Calculated properties

TaVF6 (R-3m) was studied in HSE06, where its maximum magnitude of the atomic-sphere moment μ(V) equals 2.27 μ_B and its maximum magnitude of the atomic-sphere moment μ(Ta) equals 0.39 μ_B. M'-dysprosium orthotantalate was studied in r²SCAN (remark: 4f levels left out), where its calculated electronic band gap equals 4.6 eV. Within r2SCAN+rVV10, P63/mmc Mg(0001) on P63/mmc CuScO2(10-10) is found to have a shortest interatomic distance across the interface of 2.01 angstrom and an interfacial dipole of 0.923 eV. Pt2CaSr7O12 (#155) was studied in r2SCAN shifted to the HSE06 gap, where its ordinary-ray index of refraction at a wavelength of 589 nm equals 2.06 and its refractive index at 589 nm for light polarized along c equals 2.11. Within r2SCAN+rVV10 shifted to the HSE06 gap, C8H16FeN4Na2O4S2 (#14) is found to have a refractive index at 589 nm in a direction 24° from the a axis of 1.66, a refractive index at 589 nm at 46° to the c axis of 1.70 and a refractive index n_b at 589 nm of 1.73. Within r2SCAN + spin-orbit coupling, MgCu2SiTe3S (#8) (remark: The undoped crystal's own electrons and holes change the coefficient by 10 μV/K or more up to 10¹⁸ per cm³ at 900 K, and the second set's often at heavier doping and lower temperature too. Those values hang on the gap, and on giving electrons and holes the same relaxation time. r2SCAN usually makes a gap too narrow. HSE06 gives these bands a gap of 1.62 eV) is found to have an intrinsic Seebeck coefficient at 600 K of -212 μV/K and an intrinsic Seebeck coefficient at 900 K of -122 μV/K. Within r²SCAN, Ni7Zr4Ge6 (#229) is found to have an Im ε_inter at ħω = 3 eV of 17 and an Im ε_inter at ħω = 5 eV of 12. CuPt3Pd2 (#15) was studied in r²SCAN, where its DOS(E_F) equals 1.29 per eV per atom.